formula; space group; theory; result
AlInO₃; R3m; MACE-MPA-0 (machine-learned potential); volume per atom 11.2 Å^3/atom
cubic antiperovskite ZnNi₃N; -; PET-OMAD, quasi-harmonic to first order (on a structure that the potential relaxed and DFT didn't); "average linear thermal expansion coefficient at room temperature (machine-learning potential) 10.7 ppm/K; mean linear thermal expansion coefficient from 300 to 1000 K predicted by a machine-learning potential 12.0 ppm/K; MLIP-predicted mode-averaged Gruneisen parameter at room temperature 1.89; a-axis CTE at room temperature (MLIP) 10.7 ppm/K; α_b (300 K, MLIP) 10.7 ppm/K; α_c (300 K, MLIP) 10.7 ppm/K"
FePt2Ag; P4/mmm; r²SCAN; "density 15.27 g cm⁻³; ΔE vs. competing phases 120 meV per atom; cohesive energy (E_coh) 4.84 eV per atom; electronic DOS g(E_F) 0.44 per eV per atom"
CrRb₂Se₂; Ibam; r2SCAN+rVV10; "largest site-resolved magnetic moment 3.33 μ_B; magnetization 0.00 T; energy advantage of parallel spin alignment over the best alternative arrangement -43 meV per magnetic atom"